Computed values

crystal, symmetry, system, observed, theory, remark, result
Cu2 In1, I4/mmm, -, -, r2SCAN, -, density 9.059 g/cm^3; mean nearest-neighbour distance 2.605 angstrom; length of lattice vector a 3.191 angstrom; c 8.711 angstrom; min. NN distance for Cu 2.532 angstrom
InGeTe3, P-31m, at 600 K, -, r2SCAN+rVV10, -, "phonon thermal conductivity 0.89 W/m·K; lattice thermal conductivity κ_pure of isotopically pure material 0.90 W/m·K; lattice thermal conductivity at a grain size of 100 nm 0.72 W/m·K; lattice thermal diffusivity αL 0.69 mm²/s; ρc_v 1.29 MJ/(m³ K); anharmonic linewidth/frequency (heat-capacity-weighted, %) 6.3"
In1 Mg2 Ru2, Cmmm, -, -, r2SCAN, -, EFG Vzz (Mg) -2.87 ×10²¹ V/m²; quadrupole asymmetry parameter for magnesium 0.85; magnitude of CQ(Mg) 13.8 MHz; highest nuclear quadrupole resonance frequency of magnesium 3.75 MHz; EFG Vzz (Ru) 3.43 ×10²¹ V/m²; quadrupole asymmetry parameter for ruthenium 0.81
Co1 In1 Pa1 S3, Cmcm, -, -, r2SCAN, -, local magnetic moment on Co 1.70 μB; local magnetic moment on Pa -0.52 μB
In2 La2 Pd1, C2/m, -, -, r2SCAN, -, small-sphere absorption in water over the 400–700 nm range 21 μm²/μm³; small-sphere absorption in water over the 700–1350 nm range 6.3 μm²/μm³
Ga1 S1 Sb1, Cmc2₁, -, -, r2SCAN+rVV10, -, DOS(EF) (with SOC) 0.14 per eV per atom
calcium metagermanate garnet, -, "nitrogen substituting for oxygen, Wyckoff position 16f (0.14, 0.47, 0.56), at the chemical potential limit most favorable to the defect", -, r2SCAN with HSE06 band edges, further charges may be stable, defect formation enthalpy with the Fermi energy at midgap 2.89 eV
Ti₅Si₃(101̄0) with a V(110) overlayer, -, -, -, r2SCAN+rVV10, -, work of separation 5.10 J/m^2; minimum interfacial distance 2.43 angstrom; work function of V minus that of Ti₅Si₃ 0.314 eV
TlF, -, sheet, -, HSEsol, -, CBM depth below vacuum 2.02 eV
HfFeRuSn, F-43m, at 300 K, -, r2SCAN, -, 3rd-order/2nd-order force ratio in percent for thermal displacements with classical statistics 12; percentage contribution of four-phonon processes to the scattering of heat-carrying phonons 5; percent of lattice heat conduction due to interband phonon tunneling 0.00
Ba1 Ca5 Sr6, Immm, -, -, r2SCAN, -, dNN(Sr–Ca) 4.06 angstrom; nearest-neighbour spacing d(Ca–Ca) 4.10 angstrom; dNN(Ba–Ca) 4.23 angstrom
Al3 Cd2 Cr1 O8, R3̄m, applied [112̄0]–[0001] shear of +3.38%, -, PBEsol, -, calculated bandgap 1.23 eV
ordered PbS₀.₂₅Se₀.₅Te₀.₂₅, R3m, at 1.5 GPa, -, PBEsol, -, calculated lowest direct bandgap 0.218 eV
ordered AgGa₀.₅Al₀.₅S₂, I4̄, "silver vacancy, 2c site (0, 0.5, 0.25)", -, r2SCAN with HSE06 band edges, further charges may be stable, (0/−) thermodynamic transition level above the valence band edge 0.32 eV; (0/−) thermodynamic transition level below the conduction band edge 2.39 eV
Si1 V5, Cmmm, "+2% biaxial strain parallel to (001), zero out-of-plane strain", -, r2SCAN, -, "mean density of states in a window of roughly ±0.2 eV centred on EF 0.835 states/eV per atom; strain energy 13.65 meV per atom; average in-plane normal stress (+ tensile, − compressive) 8.386 GPa"
amorphous O₀.₆₆₆₇Hf₀.₃₃₃₃, -, "nitrogen substituting for oxygen, mean of the individual site values", -, HSE06, this method failed its lab check; a learned potential made the glass, (+/0) thermodynamic transition level above the valence band edge 2.15 eV; (+/0) thermodynamic transition level below the conduction band edge 3.47 eV; (0/−) thermodynamic transition level above the valence band edge 1.89 eV; (0/−) thermodynamic transition level below the conduction band edge 3.73 eV; (+/−) thermodynamic transition level above the valence band edge 2.02 eV; (+/−) thermodynamic transition level below the conduction band edge 3.60 eV
Co1 Cr1 O6 Ru1, P4₂nm, -, -, r2SCAN+U, -, magnitude of CQ(Cr) 17.6 MHz; highest nuclear quadrupole resonance frequency of chromium 9.58 MHz; EFG Vzz (Ru) 20.7 ×10²¹ V/m²; quadrupole asymmetry parameter for ruthenium 0.51; magnitude of CQ(Ru) 230 MHz; highest nuclear quadrupole resonance frequency of ruthenium 65.9 MHz
Sc2TiSnN, P4/mmm, 119Sn Mössbauer spectrum, -, r2SCAN, -, Sn isomer shift relative to CaSnO₃ or SnO₂ 1.59 mm/s; tin quadrupole splitting Δ 0.21 mm/s; EFG Vzz (Sn) -2.49 ×10²¹ V/m²; quadrupole asymmetry parameter for tin 0.00
Ba2 N3 W1, P1̄, 600 K, -, r2SCAN, -, frequency at which the normalised accumulated lattice thermal conductivity for 100 nm crystallites reaches 50% 49 cm^-1; frequency at which the normalised accumulated lattice thermal conductivity for 100 nm crystallites reaches 90% 145 cm^-1
Ge1 In1 O3, P3̄1m, "hydrogen in an interstitial position, in the growth limit that most favours this defect", -, r2SCAN with HSE06 band edges, -, defect formation enthalpy with the Fermi energy at midgap 0.15 eV
Cu1 Mg2 O8 V2, P2₁/c, -, -, r2SCAN, -, Curie-Weiss temperature θCW 3.2 K
Co3MnO8, R-3m, at 600 K, -, r2SCAN+U+rVV10, -, median heat-carrier MFP 48 nm; median velocity of the phonons responsible for heat conduction 5.0 km/s; thermal-conductivity-weighted median phonon lifetime 7.8 ps
C1 La6 P2 S3, C2/m, -, -, r2SCAN+rVV10, -, reflectivity (450 nm) 26 %; reflectivity (550 nm) 23 %; reflectivity (633 nm) 18 %; reflectivity (650 nm) 17 %
SrWO4, P4/nbm, -, "SrWO4 (I41/a): bulk modulus = 64 GPa; SrWO4 (scheelite, I41/a): pressure slope of the gap = 3.7 meV/GPa (direct gap)", r2SCAN, -, band gap pressure coefficient -19.2 meV/GPa; calculated ∂Eg/∂(ln V) 1.32 eV; calculated aV (lowest direct gap) 1.32 eV; modulus of hydrostatic compression 68.6 GPa